We ran DFT (r2SCAN) on As1 Ba2 In1 Pd6 [R-3m] and found that its worst-axis ρ0λ is 220 ×10⁻¹⁶ Ω m².
When Co1 Fe4 Rh1 [C2/m] is calculated with DFT (r2SCAN), the worst-axis ρ0λ is 12.4 ×10⁻¹⁶ Ω m² and the degree of transport spin polarisation is 57 %.
We ran DFT (r2SCAN) on As1 La1 Ni1 [P63/mmc] and found that its worst-axis ρ0λ is 67.2 ×10⁻¹⁶ Ω m².
When C1 Fe1 Sr1 [P4/nmm] is calculated with r2SCAN+rVV10, the worst-axis ρ0λ is 247 ×10⁻¹⁶ Ω m².
We ran r2SCAN+rVV10 on As2 La6 P3 Te1 [C2/m] and found that its worst-axis ρ0λ is 51.7 ×10⁻¹⁶ Ω m².
We ran r2SCAN+rVV10 on K3 La2 S6 Th1 [C2/m] and found that its worst-axis ρ0λ is 65.5 ×10⁻¹⁶ Ω m².
When Al3 Ba1 Zn3 [P21/m] is calculated with DFT (r2SCAN), the worst-axis ρ0λ is 35.8 ×10⁻¹⁶ Ω m².
We ran DFT (r2SCAN) on As2 Ba1 Rh3 [C2/m] and found that its worst-axis ρ0λ is 60.2 ×10⁻¹⁶ Ω m².
We ran DFT (r2SCAN) on Al2 Cu1 Ir2 Zn1 Zr3 [Amm2] and found that its worst-axis ρ0λ is 59.9 ×10⁻¹⁶ Ω m².
When Ba1 Ga1 Sc1 [P4/nmm] is calculated with DFT (r2SCAN), the worst-axis ρ0λ is 239 ×10⁻¹⁶ Ω m².
We ran DFT (r2SCAN) on Mg1 Rh1 Sc2 [P4/mmm] and found that its worst-axis ρ0λ is 17.3 ×10⁻¹⁶ Ω m².
When Cu5 Pt5 Y2 [Pmmm] is calculated with DFT (r2SCAN), the worst-axis ρ0λ is 20.7 ×10⁻¹⁶ Ω m².
We ran DFT (r2SCAN) on Ga5 La2 Pd4 [Fmmm] and found that its worst-axis ρ0λ is 37.4 ×10⁻¹⁶ Ω m².
We ran DFT (r2SCAN) on Ta7Mo [C2/m] and found that its worst-axis ρ0λ is 9.09 ×10⁻¹⁶ Ω m².
We ran DFT (r2SCAN) on C2 Hf4 S1 Zn1 [P-6m2] and found that its worst-axis ρ0λ is 57.2 ×10⁻¹⁶ Ω m².
We ran DFT (r2SCAN) on Co1 Si1 Y2 [Amm2] and found that its worst-axis ρ0λ is 50.1 ×10⁻¹⁶ Ω m² and its degree of transport spin polarisation is -31 %.
When Hf2 Pt3 Sc1 [Pmmn] is calculated with DFT (r2SCAN), the worst-axis ρ0λ is 23.2 ×10⁻¹⁶ Ω m².
When UNiGa [P-62m] is calculated with DFT (r2SCAN), the worst-axis ρ0λ is 59.7 ×10⁻¹⁶ Ω m².
When Cu3 Ga2 Sc1 [P63/mmc] is calculated with DFT (r2SCAN), the worst-axis ρ0λ is 41.0 ×10⁻¹⁶ Ω m².
We ran DFT (r2SCAN) on MoFe4Al3 [P4/mmm] and found that its worst-axis ρ0λ is 23.6 ×10⁻¹⁶ Ω m².
We ran DFT (r2SCAN) on In5 Pd6 Ti1 [Cmmm] and found that its worst-axis ρ0λ is 28.3 ×10⁻¹⁶ Ω m².
We ran DFT (r2SCAN) on Co2 Fe1 [P4/mmm] and found that its worst-axis ρ0λ is 8.64 ×10⁻¹⁶ Ω m² and its degree of transport spin polarisation is 70 %.
We ran DFT (r2SCAN) on Ag1 In3 La2 [Cm] and found that its worst-axis ρ0λ is 32.5 ×10⁻¹⁶ Ω m² and its degree of transport spin polarisation is 14 %.
When ScMnPd14 [P4/mmm] is calculated with DFT (r2SCAN), the worst-axis ρ0λ is 12.5 ×10⁻¹⁶ Ω m² and the degree of transport spin polarisation is 1 %.